Calculated properties

hybrid DFT (HSE06) predicts that PtGe2O5 (space group Pnma) has a volume of the unit cell (32 atoms) of 544.0 Å³.
DFT (r2SCAN) gives Ta2Rh2In (space group I4/mmm) a unit-cell volume (Z = 2) of 168.8 Å³.